First-principles data

zinc-blende GaN (space group F-43m) / rVV10 / unit cell volume 95.95 Å³ / number of formula units Z 4
barium lead niobium oxide (BaPbNb₂O₆) (space group Fm-3m) / DFT-PBEsol / unit cell volume 535.1 Å³ / number of atoms in the cell 40
MnFeGa (space group Pnma) / DFT-r2SCAN / unit cell volume (12 atoms) 158.4 Å³
intermetallic ScTi₂Zn₆ (space group P6/mmm) / r²SCAN+rVV10 / unit cell volume (Z = 1) 138.3 Å³ / volume per atom 15.37 Å³
Ga(SO₄)F (space group P-1) / DFT-r2SCAN / unit cell volume (14 atoms) 160.3 Å³
hafnium zirconium telluride (HfZr₃₂Te₃₁) (space group Cm) / DFT-r2SCAN / unit cell volume (128 atoms) 3174 Å³
La4Au3Ag (space group Pmm2) / SevenNet-0 (machine-learned potential) / unit cell volume (8 atoms) 227.3 Å³
alpha-BiB3O6 (space group C2) / HSE06+D3 / unit cell volume 220.2 Å³ / number of atoms in the cell 20
barium lutetium oxide (BaLu₂O₄) (space group Pnma) / DFT-r2SCAN / unit cell volume 415.2 Å³ / number of atoms in the cell 28
NiGeSb (space group R-3m) / DFT (LDA) / unit cell volume (hexagonal axes) 333.0 Å³ / number of atoms in the cell 18
Y₃SbBi₂ (space group P-3m1) / DFT-r2SCAN / unit cell volume 186.2 Å³ / number of atoms in the cell 6
WSSe (space group P-6m2) / PBE+D3(BJ) / unit cell volume (6 atoms) 111.4 Å³
intermetallic MoIr₄Cu₃Al₄ (space group C2) / PET-OMat-S (machine-learned potential) / unit cell volume (24 atoms) 336.2 Å³
barium lithium nitride (BaLiN) (space group I4mm) / SevenNet-l3i5 (machine-learned potential) / unit cell volume (Z = 2) 121.6 Å³ / volume per atom 20.26 Å³
magnesium niobium nitride (Mg₂NbN₃) (space group Cc) / DFT-HSE06 / unit cell volume (Z = 4) 250.8 Å³ / volume per atom 10.45 Å³
scandium germanide (Sc₅Ge₃) (space group P6₃/mcm) / r²SCAN+rVV10 / unit cell volume (16 atoms) 319.0 Å³